Computed values

At the r2SCAN with HSE06 band edges level, an Er5Si3 contact on SiGe(001) (remark: 4f levels left out) shows an n-type Schottky barrier height of 0.36 eV and a p-type Schottky barrier height of 0.68 eV.
At the r2SCAN level, La4RhIrAu2 (P2/m) shows a bulk modulus B0 of 64 GPa.
According to BLYP, orthorhombic thulium orthoferrite has an enthalpy of formation of -2.6 eV atom⁻¹.
According to r2SCAN, YSc2Pd4Al (R-3m) has a zz component of the Y electric-field-gradient tensor in its principal axis system of -1.14 ×10²¹ V/m², an asymmetry parameter η of the Y EFG tensor of 0.00, a zz component of the Sc electric-field-gradient tensor in its principal axis system of 3.43 ×10²¹ V/m², an asymmetry parameter η of the Sc EFG tensor of 0.00, a Sc NQCC (absolute value) of 18.2 MHz and a Sc NQR frequency ν_NQR (highest line) of 3.90 MHz.
According to r2SCAN+rVV10, Na3Ce3PaS8 (R-3m) has a NV (300 K) of 5.2e+20 per cm³, a VB1–VB2 splitting in the spin channel of the VBM of 0.28 eV and an energy offset to the valence-band maximum of the other spin channel of 2.36 eV.
At the r2SCAN+rVV10 level, amorphous TiNbGeOx (Ti:Nb:Ge = 75:20:5) (remark: a learned potential made the glass) shows a material density of 4.005 g/cm^3, an E of 108.186 GPa, an average coordination number of the cations of 5.479, an average bond length d_avg of 1.935 Å and a formation energy of -3.106 eV atom⁻¹.
According to r2SCAN, orthorhombic cobalt diselenide has an average phonon frequency of the Co atoms of 198 cm-1 and an average phonon frequency of the Se atoms of 166 cm-1.
At the BEEF-vdW level, AuCuZn4 (C2/m) shows an atomic volume of 15 Å3/atom.
According to r2SCAN+rVV10 with HSE06 band edges, Ho on Cd's site in chalcopyrite CdSnAs2 (I-42d) (remark: 4f levels left out) has a (0/1+) defect level above the top of the valence band of 0.27 eV and a (0/1+) defect level below the bottom of the conduction band of 0.00 eV.
According to r2SCAN, Pt2NiAl (I4/mmm) has a fractional change in magnetic moment per fractional change in volume of 1.35 and a bulk modulus under hydrostatic loading of 220 GPa.
At the HSE06 + spin-orbit coupling level, electron carriers in K2La2Ti3O10 (I4/mmm) shows a Seebeck coefficient α for a doping density of 1e+18/cm³ at 600 K of -524 μV/K, a Seebeck coefficient α for a doping density of 1e+19/cm³ at 600 K of -326 μV/K and a Seebeck coefficient α for a doping density of 1e+20/cm³ at 600 K of -131 μV/K.
At the r2SCAN level, DyHg3 (P6_3/mmc) shows a G of 19 GPa and an E of 53 GPa.
According to r2SCAN+rVV10, KCu2S3 (Cmcm) has a magnetic moment per atom of 0.0 μ_B/atom.
At the r2SCAN level, NbFe4Ni (F-43m) shows an imaginary dielectric function ε2 (interband only) at 3 eV of 16 and an imaginary dielectric function ε2 (interband only) at 5 eV of 9.0.
At the HSE06 level, AgHg2InSe2S2 (Cm) (remark: doubtful: it includes the strain energy of another functional's geometry) shows an energy relative to the Fmm2 ordering of -2.045 meV per atom.
According to r2SCAN with HSE06 band edges, La on amorphous HfSiO4 (remark: a learned potential made the glass; doubtful) has a p-type Schottky barrier height of 5.052 eV.
According to r2SCAN, Sr6Bi2Ga12O27 (R3) has a mean Bader charge on strontium atoms of 1.67 e, a mean Bader charge on bismuth atoms of 1.83 e, a mean Bader charge on gallium atoms of 1.91 e and a mean Bader charge on oxygen atoms of -1.35 e.
According to r2SCAN+rVV10, fcc copper(111) grown on hexagonal Sr3GaN3(0001) (remark: this method failed a lab check: work of separation) has a W_sep of 1.35 J m⁻².
At the r2SCAN+DMFT at 600 K level, MnAlN2 (I-42d) (double counting: following, bands: r2scan, kelvin: 600) shows a magnetic-ion contribution to the states at the poorer edge of the DMFT gap (0 if there is no gap or a wide band sets it) of 0.00 %.
According to r2SCAN+rVV10, Mg2SiSe4 (I-42m) has a NN Si–Se separation of 2.28 Å and a NN Mg–Se separation of 2.57 Å.
At the r2SCAN level, CaTeF6 (Fm-3m) shows a 11 component of the elastic stiffness tensor in Voigt notation of 148 GPa, a 12 component of the elastic stiffness tensor in Voigt notation of 11.2 GPa and a 44 component of the elastic stiffness tensor in Voigt notation of 7.1 GPa.
At the r2SCAN-L level, MgAu4P2 (P4_2/mnm) (remark: doubtful: it includes the strain energy of another functional's geometry) shows an enthalpy of formation of 0.0 eV atom⁻¹.
According to HSE06, AgNiF3 (Cmcm) has a calculated minimum vertical gap between the valence and conduction bands of 3.97 eV.
At the HSE06 level, H vacancy in Na2Mg2NiH6 (Pnma) (site 8d at 0.22 0.48 0.87) shows a (0/1+) defect level above the top of the valence band of 0.98 eV, a (0/1+) defect level below the bottom of the conduction band of 1.62 eV, a (1-/0) defect level above the top of the valence band of 1.52 eV and a (1-/0) defect level below the bottom of the conduction band of 1.08 eV.